SrIn2Se4 [Fddd], N on Se's site, site 32h at 0.01 0.0 0.16
functional: r2SCAN+rVV10 with HSE06 band edges
E_ZPL (electron capture, initial charge 0): 1.68 eV
lattice relaxation energy for electron capture by the 0 charge state: 0.70 eV
mean phonon energy ħω for electron capture at q = 0: 16 meV
lower bound on the Huang–Rhys factor S for electron capture in charge state 0: 44.6
classical energy barrier to non-radiative electron capture by the defect in charge state 0: 0.34 eV
vertical emission energy for radiative electron capture by the 0 state: 0.98 eV

Fe2 Pd2 Pt1 [Immm, No. 71]
functional: r2SCAN
⟨q_Bader⟩(Fe): 0.78 e
⟨q_Bader⟩(Pd): -0.35 e
⟨q_Bader⟩(Pt): -0.85 e

Ir1 Ni4 [I4/m, No. 87]
functional: r2SCAN
Fermi-level DOS including spin-orbit effects: 1.22 per eV per atom
E_coh (SOC): 4.93 eV per atom

Pd1 Ru1 Sc6 [I4/mmm, No. 139]
functional: r2SCAN
wavelength of the dip in reflectivity: 540 nm
minimum reflectance of the dip: 41 %

cubic CsPbCl3 [Pm-3m]
functional: GW (G₀W₀@LDA)
calculated direct gap E_g,dir: 3.193 eV

Co1 Ni9 Rh2 [P4/mmm, No. 123]
functional: r2SCAN
principal component of the electric field gradient at the cobalt site: 4.90 ×10²¹ V/m²
EFG asymmetry parameter η at the Co site: 0.00
absolute value of the nuclear quadrupole coupling constant of cobalt: 49.8 MHz
max. NQR freq. (Co): 10.7 MHz
principal component of the electric field gradient at the rhodium site: -0.41 ×10²¹ V/m²
EFG asymmetry parameter η at the Rh site: 0.00

Ba1 H3 Na1 Pd1 [P6_3/mmc, No. 194], V_Na defect
functional: r2SCAN with HSE06 band edges
(0/+) thermodynamic transition level above the valence band edge: 0.61 eV
(0/+) thermodynamic transition level below the conduction band edge: 1.73 eV
(-/0) thermodynamic transition level above the valence band edge: 0.69 eV
(-/0) thermodynamic transition level below the conduction band edge: 1.66 eV

LiLaCe2N4 [Cmcm]
functional: r2SCAN
shear modulus G: 60.2 GPa
modulus of elasticity in tension: 157 GPa
lateral contraction ratio ν: 0.30
ρ: 6.72 g cm⁻³
bulk modulus B: 133 GPa
universal elastic anisotropy index: 0.72